Calculated properties

We ran r²SCAN on SrPtRh2O6 in C2/c and found that its cell volume (Z = 4) is 559.6 Å³.
When PtFe4O5 in P2/m is calculated with PBE+U, the cell volume (Z = 2) is 256.8 Å³ and the volume per atom is 12.84 Å³.